Simulation summary

crystal	space group	system	method	ΔM_tot of the cell on adding one H atom [μB]
ZrZn₄	Fm3̄m	Hᵢ defect	revTPSS	0.00